Computed values

According to r2SCAN shifted to the HSE06 gap, AgZn₂GaO₄ (No. 121) has a refractive index at long wavelengths of 2.04, an electronic permittivity of 4.16, a refractive index at 589 nm of 2.32, a birefringence at long wavelengths of 0.020, a birefringence at 589 nm of 0.123 and an onset of direct absorption at 1 per μm of 1.97 eV. According to r2SCAN+U, orthorhombic perovskite YCoO₃ has a bulk modulus of 219 GPa. According to r2SCAN with HSE06 band edges, Dy on V's site in V2O3(SeO4)2 (C2/c) has a unpaired electrons outside 4f shells (charge +2) of 0.00, a unpaired electrons outside 4f shells (charge +1) of 1, a unpaired electrons outside 4f shells (charge 0) of 0.00 and a unpaired electrons outside 4f shells (charge -2) of 0.00. According to PET-OMAD-S+D3(BJ) (machine-learned potential), Ba₄BiTe₂Br (No. 139) has an elastic constant C44 of 8.13 GPa, a Poisson's ratio (Hill average) of 0.290, a longitudinal speed of sound in a polycrystal of 3.103 km/s, a transverse speed of sound in a polycrystal of 1.686 km/s and an elastic Debye temperature of 164.0 K. At the r²SCAN level, VMo₅B₄ (No. 83) shows an energy of formation of -0.51 eV per atom. According to r²SCAN, Ta₂NbCr (No. 123) has a volume of 16.4 Å³ per atom. At the r2SCAN with HSE06 band edges level, v_S in 6H-ZnS (Wyck. 2b, frac. coords. 1/3 2/3 0.29) shows a transition level above valence band (+2/0) of 1.62 eV, a transition level below conduction band (+2/0) of 1.77 eV, a transition level above valence band (0/-1) of 2.96 eV, a transition level below conduction band (0/-1) of 0.43 eV, a transition level above valence band (-1/-2) of 3.00 eV and a transition level below conduction band (-1/-2) of 0.39 eV. At the r²SCAN level, Mg₂Au₃Ga₂ (No. 12) shows a plasma frequency of 5.61 eV, a rms Fermi velocity of 9.76 ×10⁵ m/s, a resistivity times mean free path of 16.1 ×10⁻¹⁶ Ω m², a lowest plasma frequency of 3.50 eV, a highest plasma frequency of 6.89 eV and a resistivity times mean free path along best axis of 11.2 ×10⁻¹⁶ Ω m². At the r²SCAN level, a randomly mixed alloy of Mg₀.₁₀₈Ca₀.₈₉₂O (No. 225) shows an energy of formation of -3.15 eV per atom. According to r²SCAN, a (121) slab of La₂AlRhO₆ (No. 11) has a surface ionization energy of 5.07 eV. At the r²SCAN level, Fr2ScF5 (P4/mmm) shows a volume of 24.3 Å³ per atom. At the r²SCAN level, the (111) surface of CaCuO2 (Cmmm) (ending in half a plane of O over O and CaCu, from the bulk band edges) shows a surface electron affinity of 4.24 eV. According to r2SCAN+U, Mn₂Ta₂O₇ (No. 12) (remark: without LO-TO splitting) has a top optical phonon of 926 cm⁻¹. According to PET-OMat-S (machine-learned potential), Nb6IrCo (I4/mmm) has an elastic constant C44 of 51.75 GPa, a Poisson's ratio (Hill average) of 0.375, a longitudinal speed of sound in a polycrystal of 5.095 km/s, a transverse speed of sound in a polycrystal of 2.277 km/s and an elastic Debye temperature of 297.4 K. According to r2SCAN+rVV10, a fcc Au(111)/ε-GaSe(0001) stack (remark: this method failed a lab check: work of separation) has a work of separation of 0.493 J/m². At the r²SCAN level, LaSc₂Fe (No. 123) shows a field gradient Vzz (La) of -18.6 ×10²¹ V/m², a field gradient's asymmetry (La) of 0.00, a quadrupole coupling size (La) of 92.6 MHz, a highest NQR line (La) of 19.8 MHz, a field gradient Vzz (Sc) of 0.46 ×10²¹ V/m² and a field gradient's asymmetry (Sc) of 0.00. At the r2SCAN+rVV10 level, Sr₂Sn₂Bi (No. 127) shows a states at Fermi level with spin-orbit coupling of 0.26 per eV per atom. According to r²SCAN, RbLiB₂Cl₈ (No. 148) has a volume of 23.1 Å³ per atom. At the r2SCAN+rVV10 level, I4/mmm VNi3(001) on Fm-3m ZrC(100) shows a work of separation of 4.43 J/m², a shortest distance across of 2.03 Å and a contact potential of 0.77 eV. According to r2SCAN+rVV10, LaCuI (No. 164) has a mean Bader basin volume (La) of 24.1 Å³, a mean Bader basin volume (Cu) of 20.6 Å³ and a mean Bader basin volume (I) of 46.6 Å³. According to HSE06, Na6Si3OS8 (P21/c) has a volume of 22.4 Å³ per atom. At the r2SCAN+rVV10 level, melt-quenched amorphous Se₀.₅₂Ge₀.₂₂Si₀.₁₄Te₀.₁₂ (remark: a learned potential made the glass) shows a density of 4.10 g/cm³. At the HSE06 level, CsHg₄I (No. 216) shows a calculated band gap of 0.89 eV. According to r2SCAN+U, GeV₃O₉ (No. 9) has an other spins edge below the valence band top of 2.11 eV and an other spins edge above the conduction band bottom of 0.28 eV. According to HSE06 + SOC, n-type conduction in BaBiO(AsO₄) (No. 2) has a Seebeck coefficient at 600 K (doping 1e+18 per cm³) of -681 μV/K, a Seebeck coefficient at 600 K (doping 1e+19 per cm³) of -483 μV/K, a Seebeck coefficient at 600 K (doping 1e+20 per cm³) of -289 μV/K and a Seebeck coefficient at 600 K (doping 1e+21 per cm³) of -111 μV/K. At the r²SCAN level, EuNiAl₄Si₂ (No. 123) shows a mean interband ε2 from 800 to 2500 nm of 26. At the r2SCAN with HSE06 band edges level, Be_B in LaB₃O₆ (No. 15) (4e (0, 0.78, 0.25)) (remark: further charges may be stable) shows a zero phonon line (electron capture at charge 0) of 6.09 eV, a relaxation energy (electron capture at charge 0) of 1.25 eV, a mean phonon energy (electron capture at charge 0) of 101 meV, a lower bound on the Huang Rhys factor (electron capture at charge 0) of 12.4, a classical barrier to nonradiative capture (electron capture at charge 0) of 4.69 eV and an emission peak if radiative (electron capture at charge 0) of 4.84 eV. At the r²SCAN level, Ca₂LaSi₆ (No. 191) shows an interband ε2 (0.5 eV) of 95, an interband ε2 (0.75 eV) of 60, an interband ε2 (1 eV) of 46, an interband ε2 (1.25 eV) of 31, an interband ε2 (1.5 eV) of 16 and an interband ε2 (2 eV) of 6.5. According to r²SCAN, Pt₂Ni (No. 164) (remark: doubtful: two programs disagree under PBEsol) has an extinction coefficient at 589 nm of 4.306. At the r²SCAN level, Y2Rh4PtB4 (Fmmm) shows a states at Fermi level with spin-orbit coupling of 0.35 per eV per atom and a cohesive energy with spin-orbit coupling of 6.14 eV/atom. At the r²SCAN level, Y₂Pt₃GaAl₄ (No. 115) shows a reflectance (450 nm) of 46 %, a reflectance (550 nm) of 54 %, a reflectance (633 nm) of 66 % and a reflectance (650 nm) of 67 %. At the r²SCAN level, Ti4SiN3 (P63/mmc) shows a shear modulus of 151 GPa and a Young's modulus of 371 GPa.